| compound | space group | case | method | average isomer shift relative to Ru metal [mm/s] |
|---|---|---|---|---|
| Y2ScRu3 | Cmmm | 99Ru Mössbauer spectrum | DFT-r2SCAN | -0.18 |